Calculated properties

1. triclinic KHSe₃ [P1̄, No. 2], (1 0 0)-oriented surface, 6.3 Å thick film: HSE06 (remark: doubtful: it includes the strain energy of another functional's geometry) specific surface energy 0.10 J/m^2
2. tetragonal Sr₅Ti₅O₁₃ [P4/m, No. 83], double counting: following, bands: r2scan, kelvin: 600: r2SCAN+DMFT at 600 K smaller of the magnetic-ion shares of the valence and conduction band edge states in DMFT, taken as 0 when no gap exists or a wide band sets it 0.00 %
3. tetragonal ScAgIn₂ [P4/mmm, No. 123]: r2SCAN unscreened intraband plasma energy 5.75 eV, minimum Drude plasma frequency over polarization directions 5.48 eV, energy of the lowest plasmon mode 11.80 eV, negative of the ratio of the real to the imaginary part of the permittivity at 633 nm 0.13, absorptance averaged over the solar spectrum in the opaque limit 39 %, T_lum (film thickness 10 nm) 24 %
4. monoclinic Mg₅NpN₅ [C2/m, No. 12]: r2SCAN net magnetization 0.00 Bohr magnetons per atom